{"formula": "Rb3InSb2", "sg": "Ibam", "case": "interstitial H", "xc": "r²SCAN+rVV10, against HSE06's band edges", "formation energy of H_i⁺ at the VBM [eV]": 0.58}